Computed values

At the DFT (r2SCAN) level, Al6 Cu3 Ni2 (P$\bar{3}$m1, trigonal) shows a cell volume (Z = 1) of 145.1 Å³.

At the r2SCAN+U level, clinopyroxene CaFeGe$_{2}$O$_{6}$ shows a cell volume (Z = 4) of 486.8 Å³.